Mn5Ni (P-62m) by MEAM (force field) => unit cell volume 73.44 Å³, number of atoms in the cell 6, volume per atom 12.24 Å³